Crystal	Symmetry	Case	Theory	Enthalpy of fusion at 1530 K from ab initio molecular dynamics [kJ/mol]	Crystal-to-liquid volume change at 1530 K from ab initio molecular dynamics [%]	Mass density ρ of the liquid phase at 1530 K from first-principles MD [g/cm^3]	Mean atomic diffusivity D in the liquid phase (AIMD, 1530 K) [10⁻⁵ cm²/s]	Electronic density of states at the Fermi level of the liquid at 1530 K from ab initio molecular dynamics [per eV and atom]	Crystal volume V at T = 1530 K from ab initio MD [Å3/atom]
Ga12RuY4	Im-3m	temperature: 1530, phases: both	DFT-r2SCAN	369	8.8	5.72	2.8	0.50	20.29